Computed values

According to PBEsol+U, Cs2PuBr5Cl [Cm] (remark: doubtful: it includes the strain energy of another functional's geometry) has a ΔE_mix vs. P-3m1 Cs2PuCl6 and P-3m1 Cs2PuBr6 of 1.712 meV per atom.